Calculations on a (3 2 1)-oriented Sr₂AuSb surface in Fm-3m with r2SCAN yield a surface energy of 0.60 J/m².

With r²SCAN+U, we obtain for YbFeF₆ in R-3 a sizes of spin moments (with spin-orbit coupling, Yb) of 0.82 μB, a sizes of spin moments (with spin-orbit coupling, Fe) of 4.11 μB and a net spin moment (with spin-orbit coupling) of 4.12 μB per formula unit.

Calculations on Rb₂FeCl₂F₂ in C2/m with r²SCAN+U yield a net moment of 0.57 μB per atom.

With HSE06, we obtain for La₄Tc₃O₁₂ in R-3 a volume of 12.6 Å³ per atom.

Calculations on TaNb₃As₂Sb₂ in Cm with LDA (remark: doubtful: it includes the strain energy of another functional's geometry) yield an energy of formation of -0.38 eV per atom.

Calculations on Ti₂RhCu in I4/mmm with r2SCAN yield an energy of formation of -0.43 eV per atom.

Calculations on the KZnF₃(100)/GaAs(100) interface, fit 2 with r²SCAN+rVV10 yield a work of separation of 0.881 J/m², a shortest distance across of 1.94 Å and an interface dipole of 0.207 eV.

With r2SCAN, we obtain for Ba₂InGa₄Sn₃ in P-4m2 an elastic constant (C11) of 57.6 GPa, an elastic constant (C12) of 57.1 GPa, an elastic constant (C13) of 25.4 GPa, an elastic constant (C33) of 80.9 GPa, an elastic constant (C44) of 29.3 GPa and an elastic constant (C66) of 20.5 GPa.